compound	symmetry	system	theory	result
RaAu	Pm3̄m	-	r²SCAN	mean atomic volume 34.5 A^3/atom
YNiTl2	Cmcm	-	r²SCAN	density 10.75 g/cc; E_coh per atom 3.47 eV atom⁻¹; Fermi-level density of states 0.43 per eV per atom
Ag₂MnO₂	R3̄m	-	r²SCAN	mean atomic volume 13.2 A^3/atom
Ac₂MnO₄	I4/mmm	double counting: following, kelvin: 600	PBEsol+DMFT at 600 K	relative spectral weight of the magnetic ions at the poorer edge of that gap 0.0 %